| compound | space group | functional | result |
|---|---|---|---|
| Rh2B3 | No. 194 | hybrid DFT (HSE06) | cell volume (10 atoms) 95.97 Å³; volume per atom 9.598 Å³ |
| BaCdAu2Ag | F222 | DFT-PBEsol | cell volume (20 atoms) 477.6 Å³ |